Calculated properties

Formula  Symmetry  Theory  Remark  Result
Ag4SiGeS6  Cm  r²SCAN  -  conventional cell volume 520.5 Å³; number of formula units Z 2
Tl2CrBr4  Cmce  r2SCAN+rVV10  -  conventional cell volume 876.7 Å³; number of atoms in the cell 28
LaOBr  P4/nmm  r²SCAN  -  volume of the unit cell (6 atoms) 131.1 Å³
La5NiBi2  Pnma  r²SCAN  -  conventional cell volume (Z = 4) 1038 Å³
orthorhombic HgO  -  PBE+D3(BJ)  -  unit cell volume 135.5 Å³; number of atoms in the cell 8
Rb3SmSb2  Cmce  r2SCAN+rVV10  -  unit cell volume 2164 Å³; number of atoms in the cell 48
BaAu  Pnma  GGA-PBEsol  -  conventional cell volume 254.1 Å³; number of formula units Z 4
NbCu2Al  P4/mmm  BEEF-vdW  -  volume of the conventional unit cell (Z = 1) 57.20 Å³; volume per atom 14.30 Å³
RbO  Immm  GGA-PBEsol  -  conventional cell volume (8 atoms) 173.5 Å³; volume per atom 21.68 Å³
Ti2V2C3N  R-3m  PET-MAD-S 1.6 (machine-learned potential)  -  volume of the conventional unit cell (hexagonal axes, Z = 3) 225.8 Å³
YbSiBr6  P-1  r2SCAN+rVV10  -  unit cell volume (64 atoms) 2255 Å³
BeHfTe  P-3m1  r2SCAN+rVV10  -  unit cell volume (6 atoms) 122.9 Å³
FeB2  Pnma  GGA-PBEsol  -  volume of the unit cell (12 atoms) 84.54 Å³
LiZr3S6  R-3  r2SCAN+rVV10  -  conventional cell volume (hexagonal axes, 30 atoms) 634.5 Å³; volume per atom 21.15 Å³
MnFe2F8  Cmmm  r2SCAN+U  -  unit-cell volume 592.2 Å³; number of formula units Z 4; volume per atom 13.46 Å³
L11 PtAg  -  r2SCAN+rVV10  -  volume of the unit cell (hexagonal axes) 94.68 Å³; number of atoms in the cell 6
MgB12H9  P-3m1  r2SCANh  -  unit cell volume (Z = 2) 463.8 Å³; volume per atom 10.54 Å³
cubic perovskite SrRuO3  -  r²SCAN  not the ground state  cell volume (5 atoms) 61.70 Å³
Cd2La2Sb2N  I4/mmm  mBEEF  -  cell volume V 363.0 Å³; number of formula units Z 2
inverse Heusler Mn2NiGa  F-43m  HSE06  -  unit-cell volume (16 atoms) 225.7 Å³
Sr2ZrTiO6  I4/m  GGA-PBEsol  -  unit cell volume 255.2 Å³; number of atoms in the cell 20
monoclinic K2SnBr6  -  GGA-PBE  -  unit cell volume (Z = 2) 654.6 Å³
Co2Cu4Al  R3m  PET-OMat-S (machine-learned potential)  -  unit cell volume (hexagonal axes, Z = 3) 250.5 Å³; volume per atom 11.93 Å³
HfRh  Pm-3m  r²SCAN  -  cell volume 34.44 Å³; number of atoms in the cell 2